Simulation summary

| formula | symmetry | functional | electron-phonon coupling constant λ |
|---|---|---|---|
| ThSbSe | P4/nmm | linear response in PBEsol | 0.28 |
| PdSbTe | P213 | linear response in PBEsol | 0.35 |
| LiLuTl6 | Fm-3m | linear response in PBEsol | 0.80 |
| La2C2S | C2/m | linear response in PBEsol | 0.62 |
| CrB-type PtTh | - | linear response in PBEsol | 0.36 |
| Mo3Zn | Pm-3n | linear response in PBEsol | 0.65 |
| yttrium rhodium phosphide (YRhP) | P63/mmc | linear response in PBEsol | 0.91 |
| Rh2YB2C | I4/mmm | linear response in PBEsol | 0.36 |
| barium thorium phosphide (Ba2ThP2) | R-3m | linear response in PBEsol | 0.18 |
| Ba-Pd-In compound BaPdIn | P213 | linear response in PBEsol | 0.49 |
| YIr4Cd | F-43m | linear response in PBEsol | 2.40 |